chalcopyrite CuGaTe2 by r²SCAN => cohesive energy E_coh 3.16 eV per atom [observed: cohesive energy = 3.239 eV per atom (heat of atomization)]